Calculated properties

| compound | symmetry | method | plasma energy ħω_p [eV] | Fermi velocity v_F (rms) [×10⁵ m/s] | electrical resistivity times electron MFP [×10⁻¹⁶ Ω m²] | lowest plasma frequency ω_p [eV] | ω_p,max [eV] | ρλ along the most favorable axis [×10⁻¹⁶ Ω m²] |
|---|---|---|---|---|---|---|---|---|
| Mg-Ta-Ru compound MgTa3Ru4 | I4/mmm | r²SCAN | 3.34 | 3.76 | 18.7 | 2.31 | 3.75 | 15.4 |
| Fe-Co compound Fe5Co2 | C2/m | r²SCAN | 6.22 | 6.70 | 10.7 | 6.10 | 6.33 | 10.4 |